Calculated properties

| Formula | Space group | Method | DOS at the Fermi level [per eV per atom] |
|---|---|---|---|
| Sc$_{2}$Zn$_{2}$Zr$_{3}$ | No. 160 | DFT (r2SCAN) | 0.30 |